DFT results

[DFT-PBEsol] rhombohedral manganese hexafluorotitanate (MnTiF6) in R-3 (remark: other calculations of this phase find no net moment): net magnetisation per formula unit = 5.00 μB
[r2SCAN+U] hexagonal FeGa2AlO6 (iron gallium aluminum oxide) in P-6m2: magnetic moment per formula unit = 0.00 μB
[DFT (r2SCAN)] cubic La4Pd6O19 (lanthanum palladium oxide) in I23: magnetic moment per formula unit = 2.00 μB
[DFT (r2SCAN)] tetragonal LuFe2CoC (lutetium iron cobalt carbide) in P4/mmm (remark: doubtful: two programs disagree under PBEsol; another spin order may be lower): total spin moment = 5.80 μB/formula unit
[r2SCAN+rVV10] monoclinic BiCd3Br3 (bismuth cadmium bromide) in Pm: net magnetic moment = 0.00 μB/formula unit
[r2SCAN+rVV10] CdPo in F-43m: net moment per formula unit = 0.00 μB
[DFT (r2SCAN)] tetragonal Np2S5 (neptunium sulfide) in P42/nmc (remark: doubtful: the k-mesh, or the interpolation on it, may be too coarse; another spin order may be lower): net magnetic moment = 6.01 μB per formula unit
[DFT (r2SCAN)] triclinic potassium dimolybdate (K2Mo2O7) in P-1: total magnetic moment = 0.00 μB/formula unit
[r2SCAN+U] trigonal Mg2NiF6 (magnesium nickel fluoride) in P-31m: net magnetic moment = 0.00 μB per formula unit
[DFT (r2SCAN)] hexagonal CaBeSi (calcium beryllium silicide) in P-6m2: magnetic moment per formula unit = 0.00 μB
[hybrid DFT (HSE06)] orthorhombic LiGaGeO4 in Imma: total magnetic moment per formula unit = 0.00 μB
[DFT (r2SCAN)] rhombohedral K4CdP2 (potassium cadmium phosphide) in R-3m: total spin moment per formula unit = 0.00 μB